Calculated properties

## hexagonal V3Te4 (space group P63/m)
MACE-MPA-0 (machine-learned potential) results
remark: doubtful: it relaxed to a cell whose proportions differ from the given one's by over 8%
unit cell volume: 356.8 Å³
number of formula units Z: 2

## tetragonal Co6AlTi (space group P4/mmm)
PBE results
cell volume V (8 atoms): 92.16 Å³
volume per atom: 11.52 Å³

## BaCdAu2Ag (space group F222)
HISS results
unit cell volume (Z = 4): 507.0 Å³

## SrBeGe (space group P63/mmc)
r²SCAN results
cell volume: 132.1 Å³
number of atoms in the cell: 6

## orthorhombic NbYLa2O7 (space group Ama2)
LDA results
cell volume: 596.3 Å³
number of formula units Z: 4
volume per atom: 13.55 Å³

## rhombohedral TiSiC2 (space group R3m)
PBEsol results
cell volume (hexagonal axes, Z = 3): 139.0 Å³
volume per atom: 11.58 Å³

## cubic AlMg2La (space group F-43m)
r²SCAN results
unit-cell volume (Z = 4): 388.2 Å³

## LaAgTa2O7 (space group I-4m2)
PET-MAD-S 1.6 (machine-learned potential) results
unit cell volume (Z = 2): 323.4 Å³